{"compound": "orthorhombic InBPAs", "space_group": "Pmn21", "method": "DFT (PBEsol)", "bulk modulus B [GPa]": 90}
{"compound": "monoclinic Ba3Ir2Ga4", "space_group": "C2/m", "method": "r2SCAN meta-GGA", "average interband contribution to Im(ε) in the 800–2500 nm range": 29}
{"compound": "hexagonal W3MoSe4S4", "space_group": "P-6m2", "method": "r2SCAN shifted to the HSE06 gap with spin–orbit coupling", "calculated absorption onset energy minus bandgap [eV]": 0.72, "direct absorption onset at α = 10 μm⁻¹ [eV]": 2.23, "589 nm absorption coefficient due to k-conserving transitions [per μm]": 6.8, "ideal solar cell efficiency η (thickness L = 0.5 μm, direct absorption) [%]": 15.2}
{"compound": "PtSeS/ZrS2 vdW heterojunction", "method": "HSE06 with r2SCAN's spin-orbit shift", "calculated band gap E_g of the bottom layer [eV]": 1.981, "calculated band gap E_g of the top layer [eV]": 2.111}
{"compound": "trigonal Lu2CoGa3", "space_group": "P-3m1", "system": "(01-11) surface plane", "method": "RPBE", "RPBE-calculated oxygen adsorption energy ΔE_O* [eV]": -1.82, "energy of adsorption of CO (GGA-RPBE) [eV]": -1.84, "relative adsorption energy E_ad(O) − E_ad(CO) at the RPBE level [eV]": 0.02}
{"compound": "rhombohedral Hf3Te2Se", "space_group": "R32", "method": "DFT (PBEsol)", "formation enthalpy [eV per atom]": -0.88}
{"compound": "MnFeZn6", "space_group": "P4/mmm", "method": "r2SCAN meta-GGA", "unscreened intraband plasma energy [eV]": 6.89, "minimum Drude plasma frequency over polarization directions [eV]": 6.78, "lowest volume plasmon energy E_p [eV]": 13.94, "−ε′/ε″ (633 nm)": 0.11, "solar-weighted absorptance of an optically thick sample [%]": 36, "fraction of daylight transmitted by a 10-nm-thick film [%]": 29}
{"compound": "tetragonal Sc3Pt4Zn", "space_group": "P4/mmm", "method": "r2SCAN meta-GGA", "total DOS at the Fermi energy calculated with SOC [per eV per atom]": 0.38, "atomization energy per atom with SOC [eV per atom]": 5.39}